## Sc₄Ti₂Ga₃N₃ (C2/c, monoclinic)
r2SCAN results
ΔH_f: -1.4 eV atom⁻¹

## MnCo₃Pt₂Ni₂ (P-4m2, tetragonal), at 4 GPa
PBEsol results
mean density of states in a window of roughly ±0.2 eV centred on E_F: 1.107 states/eV per atom
spin polarization near the Fermi level: -16.79 %
max. atomic spin moment m_s: 3.200 μ_B

## Zr₆GaSn (Pm-3, cubic)
r2SCAN results
normalized volume derivative of the magnetic moment, (V/M)(dM/dV): -0.37
incompressibility K: 105 GPa

## PdCuZn2 (P4/mmm)
r2SCAN results
Pd 4d electron count per atom (filled states): 9.6
normalized first moment of the occupied Pd 4d projected density of states about E_F: -3.58 eV
Cu 3d electron count per atom (filled states): 9.8
normalized first moment of the occupied Cu 3d projected density of states about E_F: -3.19 eV
Zn 3d electron count per atom (filled states): 10
normalized first moment of the occupied Zn 3d projected density of states about E_F: -7.72 eV

## BaCaAl₄O₈ (Imm2, orthorhombic)
r2SCAN results
C11: 164 GPa
C12: 48.0 GPa
C13: 52.1 GPa
C22: 205 GPa
C23: 64.8 GPa
C33: 165 GPa

## InGa₃As₂Bi₂ (Amm2, orthorhombic)
PBEsol results
remark: metallic, and in good metals electrons carry most of the heat; the lattice part leaves out scattering by electrons, so may be too high
frequency of the lowest Γ-point optical mode (negative values denote imaginary frequencies): 30.20 cm-1
lattice thermal conductivity at room temperature, averaged over x, y and z: 5.020 W/m-K
average lattice thermal conductivity of the isotopically pure crystal at room temperature: 5.038 W/m-K

## Sr₃In₂P₄ (Pnnm, orthorhombic)
r2SCAN+rVV10 results
centroid of the Sr-projected phonon DOS: 114 cm-1
centroid of the In-projected phonon DOS: 120 cm-1
centroid of the P-projected phonon DOS: 238 cm-1

## CsIrPbH₆ (P3m1, trigonal)
r2SCAN results
hull distance: 0.0 meV/atom
atomization energy per atom: 2.95 eV atom⁻¹
ρ_calc: 6.33 g cm⁻³
ΔH_f (incl. SOC): -0.189 eV atom⁻¹

## BaC2O5 (Cm)
HSE06 results
static dielectric constant ε_0: 10

## CsMgBiCl₆ (P312, trigonal), at 3 GPa
HSE06+BSE results
binding energy of the first direct exciton: 0.838 eV
spectral position of the lowest-energy bright exciton: 4.034 eV
absorption edge at α = 10 μm⁻¹: 3.908 eV
optical reflectance for 589 nm light: 11.19 %
589 nm refractive index: 2.006

## IrPSeS₃ (C2/m, monoclinic)
r2SCAN+rVV10 results
occupied S 3p band centre relative to the VBM: -3.41 eV

## UO₂Br₂ (Pnma, orthorhombic)
HSE06 results
calculated E_gap: 2.6 eV

## Cs₃Y(PO₄)₂ (P2₁, monoclinic), point defect Cl_O, site 2a at 0.43 0.32 0.99
r2SCAN with HSE06 band edges results
zero-phonon transition energy for hole capture by the q = -1 defect: 3.61 eV
lattice relaxation energy for hole capture by the -1 charge state: 1.66 eV
average phonon energy for hole capture in charge state -1: 66 meV
ΔE_b (classical, nonradiative hole capture, q = -1): 0.57 eV
peak photon energy emitted if hole capture by the -1 charge state is radiative: 1.95 eV
emission bandwidth at room temperature for hole capture by a center of charge -1: 0.84 eV

## Ca₂Pt₃AgGe₄ (P-4m2, tetragonal)
r2SCAN results
average volume per atom: 19 Å³ per atom

## AgCu₂SbSe₄ (I-42m, tetragonal)
r2SCAN results
dω_max/dP: 5.4 cm-1/GPa
Gruneisen parameter of the highest phonon mode: 1.50
minimum Grüneisen coefficient of vibrational modes with wavenumbers of at least 50 cm-1: -0.9
bulk modulus B: 60 GPa

## double perovskite Y₂CoMnO₆
r2SCAN+U results
specific heat (300 K): 0.508 J g⁻¹ K⁻¹